Calculated properties

Within r2SCAN shifted to the HSE06 gap, α-NaFeO2-type SrHfN$_2$ in R$\bar{3}$m, rhombohedral is found to have a calculated onset–gap separation (E$_{onset}$ − E$_{gap}$) of 0.67 eV, an absorption threshold for vertical transitions at α = 10 μm⁻¹ of 2.06 eV, a linear absorption coefficient (direct transitions, 589 nm) of 12 per μm and a photovoltaic efficiency limit of a 0.5 μm film from direct optical transitions of 14.4 %. Within r2SCAN+rVV10 shifted to the HSE06 gap, C$_{30}$H$_{36}$S$_4$ in P$\bar{1}$, triclinic is found to have a calculated onset–gap separation (E$_{onset}$ − E$_{gap}$) of 0.03 eV, an absorption threshold for vertical transitions at α = 10 μm⁻¹ of 2.23 eV, a linear absorption coefficient (direct transitions, 589 nm) of 0.00 per μm and a photovoltaic efficiency limit of a 0.5 μm film from direct optical transitions of 13.7 %. Within r2SCAN+rVV10 shifted to the HSE06 gap, Bi4 Ca2 Sr3 in P2$_1$/c, monoclinic is found to have a calculated onset–gap separation (E$_{onset}$ − E$_{gap}$) of 0.25 eV, an absorption threshold for vertical transitions at α = 10 μm⁻¹ of 1.92 eV, a linear absorption coefficient (direct transitions, 589 nm) of 15 per μm and a photovoltaic efficiency limit of a 0.5 μm film from direct optical transitions of 5.7 %. Within r2SCAN+rVV10 shifted to the HSE06 gap, As4 Cd2 Si1 Sn1 in I$\bar{4}$, tetragonal is found to have a calculated onset–gap separation (E$_{onset}$ − E$_{gap}$) of 0.12 eV, an absorption threshold for vertical transitions at α = 10 μm⁻¹ of 2.07 eV, a linear absorption coefficient (direct transitions, 589 nm) of 11 per μm and a photovoltaic efficiency limit of a 0.5 μm film from direct optical transitions of 26.7 %. Ge1 Mn1 Ni2 O6 in R3, rhombohedral was studied in r2SCAN+U shifted to the HSE06 gap, where its calculated onset–gap separation (E$_{onset}$ − E$_{gap}$) equals 0.83 eV, its absorption threshold for vertical transitions at α = 10 μm⁻¹ equals 2.98 eV, its linear absorption coefficient (direct transitions, 589 nm) equals 0.00 per μm and its photovoltaic efficiency limit of a 0.5 μm film from direct optical transitions equals 4.6 %. Within r2SCAN+rVV10 shifted to the HSE06 gap, Ca3 P1 Sb1 in C2/m, monoclinic is found to have a calculated onset–gap separation (E$_{onset}$ − E$_{gap}$) of 0.86 eV, an absorption threshold for vertical transitions at α = 10 μm⁻¹ of 2.44 eV, a linear absorption coefficient (direct transitions, 589 nm) of 0.84 per μm and a photovoltaic efficiency limit of a 0.5 μm film from direct optical transitions of 10.9 %. C$_{11}$H$_{11}$NO$_3$S$_2$ in P$\bar{1}$, triclinic was studied in r2SCAN+rVV10 shifted to the HSE06 gap, where its calculated onset–gap separation (E$_{onset}$ − E$_{gap}$) equals 0.00 eV, its absorption threshold for vertical transitions at α = 10 μm⁻¹ equals 2.59 eV, its linear absorption coefficient (direct transitions, 589 nm) equals 0.00 per μm and its photovoltaic efficiency limit of a 0.5 μm film from direct optical transitions equals 10.9 %. Within r2SCAN shifted to the HSE06 gap, LaGeN2 in C2/c is found to have a calculated onset–gap separation (E$_{onset}$ − E$_{gap}$) of 0.12 eV, an absorption threshold for vertical transitions at α = 10 μm⁻¹ of 3.01 eV, a linear absorption coefficient (direct transitions, 589 nm) of 0.00 per μm and a photovoltaic efficiency limit of a 0.5 μm film from direct optical transitions of 16.0 %. Within r2SCAN shifted to the HSE06 gap, Ir1 O7 Y3 in P2$_1$/m, monoclinic is found to have a calculated onset–gap separation (E$_{onset}$ − E$_{gap}$) of 0.03 eV, an absorption threshold for vertical transitions at α = 10 μm⁻¹ of 1.83 eV, a linear absorption coefficient (direct transitions, 589 nm) of 8.1 per μm and a photovoltaic efficiency limit of a 0.5 μm film from direct optical transitions of 26.6 %. bismuth diselenide in C2/m, monoclinic was studied in r2SCAN+rVV10 shifted to the HSE06 gap, where its calculated onset–gap separation (E$_{onset}$ − E$_{gap}$) equals 0.15 eV, its absorption threshold for vertical transitions at α = 10 μm⁻¹ equals 2.13 eV, its linear absorption coefficient (direct transitions, 589 nm) equals 9.1 per μm and its photovoltaic efficiency limit of a 0.5 μm film from direct optical transitions equals 27.8 %. F6 K2 Ta1 in P4$_2$/mnm, tetragonal was studied in r2SCAN shifted to the HSE06 gap, where its calculated onset–gap separation (E$_{onset}$ − E$_{gap}$) equals 4.61 eV, its absorption threshold for vertical transitions at α = 10 μm⁻¹ equals 8.87 eV, its linear absorption coefficient (direct transitions, 589 nm) equals 0.041 per μm and its photovoltaic efficiency limit of a 0.5 μm film from direct optical transitions equals 1.1 %. La2ScCrS6 in P21/c was studied in r2SCAN shifted to the HSE06 gap, where its calculated onset–gap separation (E$_{onset}$ − E$_{gap}$) equals 0.14 eV, its absorption threshold for vertical transitions at α = 10 μm⁻¹ equals 2.81 eV, its linear absorption coefficient (direct transitions, 589 nm) equals 0.25 per μm and its photovoltaic efficiency limit of a 0.5 μm film from direct optical transitions equals 18.2 %. Ag2TeSeS2 in Cmc21 was studied in r2SCAN+rVV10 shifted to the HSE06 gap, where its calculated onset–gap separation (E$_{onset}$ − E$_{gap}$) equals 0.46 eV, its absorption threshold for vertical transitions at α = 10 μm⁻¹ equals 2.47 eV, its linear absorption coefficient (direct transitions, 589 nm) equals 0.00 per μm and its photovoltaic efficiency limit of a 0.5 μm film from direct optical transitions equals 12.7 %. Ag1 B1 Se2 in P$\bar{1}$, triclinic was studied in r2SCAN+rVV10 shifted to the HSE06 gap, where its calculated onset–gap separation (E$_{onset}$ − E$_{gap}$) equals 0.04 eV, its absorption threshold for vertical transitions at α = 10 μm⁻¹ equals 2.51 eV, its linear absorption coefficient (direct transitions, 589 nm) equals 2.3 per μm and its photovoltaic efficiency limit of a 0.5 μm film from direct optical transitions equals 26.1 %. Within r2SCAN+rVV10 shifted to the HSE06 gap, Al2 Ge1 Te1 in I$\bar{4}$2d, tetragonal is found to have a calculated onset–gap separation (E$_{onset}$ − E$_{gap}$) of 0.81 eV, an absorption threshold for vertical transitions at α = 10 μm⁻¹ of 2.80 eV, a linear absorption coefficient (direct transitions, 589 nm) of 0.018 per μm and a photovoltaic efficiency limit of a 0.5 μm film from direct optical transitions of 9.0 %. As1 Ca6 I3 P2 in C2/m, monoclinic was studied in r2SCAN+rVV10 shifted to the HSE06 gap, where its calculated onset–gap separation (E$_{onset}$ − E$_{gap}$) equals 0.34 eV, its absorption threshold for vertical transitions at α = 10 μm⁻¹ equals 2.95 eV, its linear absorption coefficient (direct transitions, 589 nm) equals 0.00 per μm and its photovoltaic efficiency limit of a 0.5 μm film from direct optical transitions equals 8.5 %. Within r2SCAN shifted to the HSE06 gap, MgSiAsP in Cc is found to have a calculated onset–gap separation (E$_{onset}$ − E$_{gap}$) of 0.82 eV, an absorption threshold for vertical transitions at α = 10 μm⁻¹ of 3.17 eV, a linear absorption coefficient (direct transitions, 589 nm) of 0.0060 per μm and a photovoltaic efficiency limit of a 0.5 μm film from direct optical transitions of 6.3 %. Bi$_2$CmO$_4$Br in P4/mmm, tetragonal was studied in r2SCAN shifted to the HSE06 gap, where its calculated onset–gap separation (E$_{onset}$ − E$_{gap}$) equals 1.80 eV, its absorption threshold for vertical transitions at α = 10 μm⁻¹ equals 4.24 eV, its linear absorption coefficient (direct transitions, 589 nm) equals 0.00 per μm and its photovoltaic efficiency limit of a 0.5 μm film from direct optical transitions equals 3.1 %. Fr1 K1 Po2 in P$\bar{6}$m2, hexagonal was studied in r2SCAN+rVV10 shifted to the HSE06 gap, where its calculated onset–gap separation (E$_{onset}$ − E$_{gap}$) equals 0.43 eV, its absorption threshold for vertical transitions at α = 10 μm⁻¹ equals 2.81 eV, its linear absorption coefficient (direct transitions, 589 nm) equals 2.1 per μm and its photovoltaic efficiency limit of a 0.5 μm film from direct optical transitions equals 12.3 %. Bi2 O8 Os1 Sr1 in Cmmm, orthorhombic was studied in r2SCAN shifted to the HSE06 gap, where its calculated onset–gap separation (E$_{onset}$ − E$_{gap}$) equals 0.27 eV, its absorption threshold for vertical transitions at α = 10 μm⁻¹ equals 0.77 eV and its photovoltaic efficiency limit of a 0.5 μm film from direct optical transitions equals 11.7 %. Cl1 Mn1 S2 Sb1 in C2/m, monoclinic was studied in r2SCAN shifted to the HSE06 gap, where its calculated onset–gap separation (E$_{onset}$ − E$_{gap}$) equals 0.47 eV, its absorption threshold for vertical transitions at α = 10 μm⁻¹ equals 3.02 eV, its linear absorption coefficient (direct transitions, 589 nm) equals 0.00 per μm and its photovoltaic efficiency limit of a 0.5 μm film from direct optical transitions equals 7.2 %. Li8 N2 Po1 in I4$_1$md, tetragonal was studied in r2SCAN shifted to the HSE06 gap + SOC, where its calculated onset–gap separation (E$_{onset}$ − E$_{gap}$) equals 0.05 eV, its absorption threshold for vertical transitions at α = 10 μm⁻¹ equals 3.35 eV, its linear absorption coefficient (direct transitions, 589 nm) equals 0.00 per μm and its photovoltaic efficiency limit of a 0.5 μm film from direct optical transitions equals 10.4 %. Cl8 In2 Rb1 Ta1 in P2/m, monoclinic was studied in r2SCAN+rVV10 shifted to the HSE06 gap, where its calculated onset–gap separation (E$_{onset}$ − E$_{gap}$) equals 0.05 eV, its absorption threshold for vertical transitions at α = 10 μm⁻¹ equals 1.74 eV, its linear absorption coefficient (direct transitions, 589 nm) equals 30 per μm and its photovoltaic efficiency limit of a 0.5 μm film from direct optical transitions equals 28.1 %. Ni2 O10 P3 in P2$_1$/m, monoclinic was studied in r2SCAN+U shifted to the HSE06 gap, where its calculated onset–gap separation (E$_{onset}$ − E$_{gap}$) equals 0.04 eV, its absorption threshold for vertical transitions at α = 10 μm⁻¹ equals 1.23 eV, its linear absorption coefficient (direct transitions, 589 nm) equals 15 per μm and its photovoltaic efficiency limit of a 0.5 μm film from direct optical transitions equals 31.8 %.